Simulation summary

1. KBiO2 (R-3m): MACE-MPA-0 (machine-learned potential) unit cell volume (hexagonal axes) 218.6 Å³, number of formula units Z 3, volume per atom 18.22 Å³
2. NbS2 (R-3m): GFN1-xTB (tight binding) unit cell volume (hexagonal axes, 9 atoms) 144.5 Å³
3. CsMnBr3 (P6_3/mmc): DFT-PBEsol unit cell volume (10 atoms) 310.7 Å³
4. NbReSSe3 (P3m1): HSE06+D3(BJ) unit cell volume 112.8 Å³, number of formula units Z 1
5. KAu2 (Imma): DFT-r2SCAN unit cell volume 303.1 Å³, number of formula units Z 4, volume per atom 25.26 Å³
6. RuCoSn8 (I-4c2): rev-vdW-DF2 unit cell volume 923.3 Å³, number of formula units Z 4, volume per atom 23.08 Å³
7. Sc4NiGe8 (Pmm2): DFT-r2SCAN unit cell volume (13 atoms) 231.0 Å³
8. AlBN2 (P3m1): DFT-PBEsol unit cell volume 98.26 Å³, number of formula units Z 3
9. NbIr5Sn2 (I4/mmm): DFT-r2SCAN unit cell volume 294.2 Å³, number of atoms in the cell 16
10. RbAu (Pm-3m): DFT-r2SCAN unit cell volume (2 atoms) 68.70 Å³
11. MnSnO3(OH) (Pc): r²SCAN+rVV10 unit cell volume (14 atoms) 138.0 Å³
12. AgCuAl3 (I4mm): DFT-r2SCAN unit cell volume (10 atoms) 151.0 Å³
13. In3O4 (R-3m): DFT-r2SCAN unit cell volume (hexagonal axes) 303.4 Å³, number of formula units Z 3
14. CaSn2Se2S (Amm2): DFT-r2SCAN unit cell volume 627.7 Å³, number of atoms in the cell 24
15. Mg2OS (I-42d): PET-MAD-S 1.6 (machine-learned potential) unit cell volume 261.3 Å³, number of atoms in the cell 16
16. ordered Si0.5Ge0.25Sn0.25 (P-4m2): GFN1-xTB (tight binding) unit cell volume 99.79 Å³, number of atoms in the cell 4
17. AgMn(PO4)2 (P-1): r²SCAN+U unit cell volume 151.1 Å³, number of atoms in the cell 12
18. Zr2HfNbSi4Bi4 (I4mm): PET-OMAD-S (machine-learned potential) unit cell volume 490.5 Å³, number of atoms in the cell 24
19. TiTaAl2C4 (C2/m): DFT-PBEsol unit cell volume 162.0 Å³, number of atoms in the cell 16
20. BaLaFeO4 (I4mm): PET-OMat-S (machine-learned potential) unit cell volume 212.1 Å³, number of formula units Z 2
21. GaAl3P3Bi (R3m): DFT (LDA) unit cell volume (hexagonal axes, Z = 3) 538.7 Å³
22. Lu4BiO4I (P2/m): optB86b-vdW unit cell volume 183.0 Å³, number of atoms in the cell 10
23. K3BP2 (R-3c): DFT-PBE unit cell volume (hexagonal axes, 36 atoms) 1128 Å³
24. Ti8Ta4Co3Ni (I4/mmm): MACE-MPA-0 (machine-learned potential) unit cell volume 492.1 Å³, number of atoms in the cell 32
25. Hf2TiGeO8 (Cmm2): DFT-PBEsol unit cell volume 268.0 Å³, number of formula units Z 2
26. Co2B (I4/mcm): DFT-r2SCAN unit cell volume (12 atoms) 103.6 Å³
27. Ta5Nb4Ir (P4/mmm): DFT-r2SCAN unit cell volume (Z = 1) 176.0 Å³, volume per atom 17.60 Å³
28. Ba2CaScSb2 (P-4m2): HISS unit cell volume 211.5 Å³, number of formula units Z 1
29. BaLaTi2O6 (Fm-3m): DFT-r2SCAN unit cell volume (40 atoms) 498.0 Å³, volume per atom 12.45 Å³
30. Ni6FeSb (Cmmm): DFT-r2SCAN unit cell volume 188.1 Å³, number of atoms in the cell 16
31. Cs2MgSbI (Cc): DFT (LDA) unit cell volume 870.4 Å³, number of atoms in the cell 20
32. ordered Al0.25In0.25Ga0.5Sb0.25As0.75 (Pm): revPBE+D3(BJ) unit cell volume 201.9 Å³, number of atoms in the cell 8